First-principles data

Compound; Space group; Case; Functional; Remark; Result; experimental value
CuIn3Se5; #1; -; r²SCAN+rVV10; -; volume per atom 27 Å3/atom; -
MnSO4·5H2O; P-1; -; r²SCAN+U+rVV10; without LO-TO splitting; top zone-centre optical mode 3709 cm^-1; -
BeZn3Te4; P-43m; -; PBEsol; without LO-TO splitting; top zone-centre optical mode 429 cm^-1; -
BaLa2FeN4; Cmcm; -; r2SCAN; -; "ratio of bulk to shear moduli (K/G) 2.17; longitudinal sound velocity 5.09 km/s; transverse elastic wave velocity vt 2.72 km/s; mean sound velocity vm 3.04 km/s; Debye temperature θD 347 K; lower limit of lattice thermal conductivity 0.86 W/m-K"; -
Sc4CoPt; #15; -; r2SCAN; -; volume per atom 20 Å3/atom; -
La2Rh5As2; #123; -; r2SCAN; -; ρ × λ (worst axis) 31.6 ×10⁻¹⁶ Ω m²; -
CaPd2Ag; #123; -; r2SCAN; -; "ε″ (interband, 3 eV) 13; ε″ (interband, 5 eV) 5.6"; -
Nb2AsP; #44; -; r2SCAN; -; "Vzz at the As nucleus 3.56 ×10²¹ V/m²; As-site field-gradient asymmetry parameter 0.25; absolute value of eQV_zz/h at the arsenic nucleus 26.8 MHz; As NQR frequency ν_NQR (highest line) 13.5 MHz; Vzz at the P nucleus 0.75 ×10²¹ V/m²; P-site field-gradient asymmetry parameter 0.58"; -
Rb4Mg3H10; #64; Al-for-Mg substitution, site 4a at 0 0 0, in equilibrium with the phases into which the crystal would decompose; r²SCAN with HSE06 band edges; further charges may be stable; E_form (EF at midgap) -0.06 eV; -
Na2MgZnBi2; #72; -; r²SCAN+rVV10; -; "Vzz at the Na nucleus -0.22 ×10²¹ V/m²; Na-site field-gradient asymmetry parameter 0.23; absolute value of eQV_zz/h at the sodium nucleus 0.561 MHz; Na NQR frequency ν_NQR (highest line) 0.283 MHz; Vzz at the Mg nucleus 0.31 ×10²¹ V/m²; Mg-site field-gradient asymmetry parameter 0.07"; -
H3BO3; P32; -; r²SCAN+rVV10 shifted to the HSE06 gap; -; "index of refraction at 589 nm for light polarized perpendicular to the c-axis 1.51; index of refraction along c at a wavelength of 589 nm 1.39"; "H3BO3 (P-1): refractive index 1.461 (at 589 nm, middle principal value, triclinic); H3BO3 (triclinic, P-1): refractive index 1.462 (at 589 nm, greatest principal value, 298 K)"
sanbornite (barium disilicate); -; (110) slab, outermost layer O, subsurface O and SiO; r2SCAN; -; surface formation energy 1.2 J/m²; -
Ba4As2O(001)/Bi2O2Te(101) junction; -; -; r²SCAN+rVV10 with HSE06 band edges; -; "VBM of Ba4As2O relative to Bi2O2Te 0.242 eV; CBM of Ba4As2O relative to Bi2O2Te 1.17 eV"; -
Mg2Co2Si; #127; -; SevenNet-l3i5 (machine-learned potential); -; volume per atom 14 Å3/atom; -
Mg2NiO3; #164; neutral Mg vacancy defect, 54-atom cell; r2SCAN; -; "average displacement of first-nearest-neighbor atoms away from the defect site 0.163 Å; largest displacement of a host atom 0.215 Å"; -
SrAl2S2Se2; #66; -; PET-OMat-S+D3(BJ) (machine-learned potential); -; E_f -1.4 eV atom⁻¹; -
K3LiGe2Si2; #62; -; r2SCAN; -; volume per atom 29 Å3/atom; -
tetragonal Heusler Rh2FeSb; -; -; r2SCAN; -; "shear modulus of elasticity 72 GPa; Young's modulus 193 GPa"; -
TbTc2; #194; -; r2SCAN; -; "average Bader charge of Tb 1.39 e; average Bader charge of Tc -0.70 e"; -
Sc2AsSe; #59; -; r2SCAN; -; "CIELAB lightness L* 60; CIE a* -1; b* -6; colour coordinate C* (CIELAB) 6"; -
LuCuSnS3; #11; -; HSE06; -; electron band mass 0.49 m_e; -
Mn2SSe2; -; two-dimensional structure, two layers, turned 180°, Se over Se; PBEsol+DMFT; -; "largest persistent d-electron local moment in the paramagnet 3.811 Bohr magnetons; largest equal-time local magnetic moment of any d shell 3.953 Bohr magnetons"; -
zinc gallium sulfide; #111; -; r2SCAN; -; E_f -0.9 eV atom⁻¹; -
NiIrSi; #62; -; r2SCAN; -; "shear modulus of elasticity 79 GPa; Young's modulus 217 GPa"; -